| crystal | symmetry | case | method | longest distance from Ta to its first shell of neighbours [Å] | strain normal to the (001) plane [%] |
|---|---|---|---|---|---|
| TaAs2 | C2/m | +1% biaxial strain in the (001) plane | DFT-r2SCAN | 3.456 | -0.549 |